r²SCAN run on monoclinic cesium iodide (CsI₂) (C2/m), -2% (100) biaxial strain finished: lowest zone-center optical phonon frequency (negative if imaginary) = 15.06 cm^-1, ⟨ε_∞⟩ = 4.188, orientationally averaged refractive index in the long-wavelength limit = 2.046